DFT results

amorphous aluminum zirconium oxynitride (Al0.76Zr0.24O0.81N0.54) / DFT-r2SCAN (remark: a learned potential made the glass) / ε(0) 13.019
amorphous SiCNH (atomic ratio Si:C:N:H = 20:31:15:34, mass density 2.507 g cm⁻³) / DFT-r2SCAN (remark: a learned potential made the glass) / ε(0) 7.09
amorphous Ga–Ge–Te–Se (28 at.% Ga, 6 at.% Ge, 21 at.% Te and 45 at.% Se) / DFT-r2SCAN (remark: a learned potential made the glass) / ε(0) 14.962
amorphous Zr0.74La0.2Y0.06Ox / DFT-r2SCAN (remark: a learned potential made the glass) / ε(0) 23.832
amorphous Al0.71Si0.24Hf0.05Ox / DFT-r2SCAN (remark: a learned potential made the glass) / ε(0) 7.30
amorphous HfZrAlOx (Hf:Zr:Al = 82:10:8) / DFT-r2SCAN (remark: a learned potential made the glass) / ε(0) 19.180
amorphous silicon aluminum oxynitride (Si0.94Al0.06O1.026N0.629) / DFT-r2SCAN (remark: a learned potential made the glass) / ε(0) 5.357
amorphous Zn61Sn21In18 oxide / DFT-r2SCAN (remark: a learned potential made the glass) / ε(0) 14.544